Simulation summary

When V$_2$Pt$_3$S$_4$Se$_6$ (P3m1, trigonal) is calculated with rev-vdW-DF2, the V/N is 19.8 Å³/atom.